DFT results

r2SCAN run on Gd3Si2S8Cl in C2/c, #15, recoil-free γ-ray resonance absorption by gadolinium-155 finished: average isomer shift relative to the SmPd3 source = 0.62 mm/s